First-principles data

formula; symmetry; theory; result
TiMnNiSb; P4/nmm, #129; r2SCAN+rVV10; "mass density 7.90 g cm⁻³; formation energy ΔEcp relative to the most competing phases 137 meV per atom; cohesion energy 4.35 eV/atom; N(EF) 0.46 per eV per atom"
Na2Pt2B; P4/mbm, #127; GGA-PBEsol; "mass density 9.32 g cm⁻³; N(EF) 0.14 per eV per atom"
BaAg2SiS4; I-42m, #121; r2SCAN meta-GGA; "mass density 4.59 g cm⁻³; formation energy ΔEcp relative to the most competing phases -29 meV per atom; cohesion energy 4.09 eV/atom"
LaRhNH; Pmmm, #47; r2SCAN meta-GGA; "mass density 7.83 g cm⁻³; cohesion energy 4.95 eV/atom; N(EF) 0.544 per eV per atom"
TlCr2F7; C2/m, #12; r2SCAN+rVV10; "mass density 5.03 g cm⁻³; formation energy ΔEcp relative to the most competing phases 36 meV per atom; cohesion energy 4.49 eV/atom"
Li2BaBi2; P4/nmm; r2SCAN meta-GGA; "mass density 6.65 g cm⁻³; formation energy ΔEcp relative to the most competing phases -18 meV per atom; cohesion energy 2.78 eV/atom; N(EF) 0.401 per eV per atom"
HfTiN2; R3m, #160; GGA-PBEsol; "mass density 8.073 g cm⁻³; average nearest-neighbor distance ⟨dNN⟩ 2.012 Å; a-axis length 3.335 Å; length of lattice vector c 16.29 Å; average nearest-neighbor distance at the 4-coordinate Ti site 1.998 Å"
CsNaO; P21/c, #14; r2SCAN+rVV10; "mass density 4.22 g cm⁻³; formation energy ΔEcp relative to the most competing phases 31 meV per atom; cohesion energy 2.84 eV/atom"